Simulation summary

r2SCAN run on Pt2YB (space group P6222, No. 180) finished: cell volume V (Z = 3) = 195.4 Å³
r2SCAN+rVV10 run on BNH (space group C2/m, No. 12) finished: cell volume V = 205.4 Å³, number of formula units Z = 8
rVV10 run on InPd2Zn (space group Fm-3m, No. 225) finished: cell volume V (Z = 4) = 265.8 Å³
r2SCAN run on InNi4Zr (space group F-43m, No. 216) finished: cell volume V = 324.0 Å³, number of atoms in the cell = 24, volume per atom = 13.50 Å³
r2SCAN run on OsZrSb (space group F-43m, No. 216) finished: cell volume V = 255.6 Å³, number of atoms in the cell = 12
LDA run on GeS2 (germanium disulfide) (space group P41212, No. 92) finished: cell volume V (12 atoms) = 261.6 Å³
PET-OMAD-S (machine-learned potential) run on Hf2CN4 (space group P-3m1) finished: cell volume V = 84.60 Å³, number of formula units Z = 1, volume per atom = 12.09 Å³
PET-OMat-S (machine-learned potential) run on WO3 (tungsten trioxide) (space group Pbca, No. 61) (remark: doubtful) finished: cell volume V (Z = 8) = 459.1 Å³
PBEsol run on AuBa4 (space group Pm-3m, No. 221) finished: cell volume V (5 atoms) = 263.2 Å³
PBEsol run on Cd3SnSeTe3 (space group R3m, No. 160) finished: cell volume V (hexagonal axes) = 638.5 Å³, number of formula units Z = 3
PBEsol run on L12 In3Y finished: cell volume V = 94.41 Å³, number of formula units Z = 1
PBEsol run on WNi3Ga2 (space group P4/mmm) finished: cell volume V (Z = 1) = 73.08 Å³, volume per atom = 12.18 Å³
r2SCAN run on IrErGe (space group Pnma, No. 62) finished: cell volume V (Z = 4) = 220.6 Å³, volume per atom = 18.38 Å³
r2SCAN+D4 run on HgSO3F (space group P-1) finished: cell volume V = 184.7 Å³, number of atoms in the cell = 12
r2SCAN run on SiSn (space group P63mc) finished: cell volume V = 108.7 Å³, number of formula units Z = 2, volume per atom = 27.16 Å³
PBE run on fcc nickel finished: cell volume V (4 atoms) = 43.55 Å³